- monoclinic Pt7Ag4 (C2/m): PET-MAD-S 1.6 (machine-learned potential) unit cell volume (Z = 2) 351.3 Å³, volume per atom 15.97 Å³
- Al4SiO8 (C2/m): MACE-MPA-0 (machine-learned potential) volume of the unit cell 254.8 Å³, number of formula units Z 2